Computed values

Q: What does r²SCAN give for cadmium phosphite (CdHPO3) (R-3, #148)?
A: The vibrational entropy at 50 K is 10.8 J/(mol K), the vibrational entropy at 100 K is 34.2 J/(mol K), the vibrational entropy at 200 K is 76.8 J/(mol K), the vibrational entropy at 298 K is 110.4 J/(mol K), the vibrational entropy at 600 K is 186.0 J/(mol K) and the vibrational entropy at 1000 K is 252.0 J/(mol K).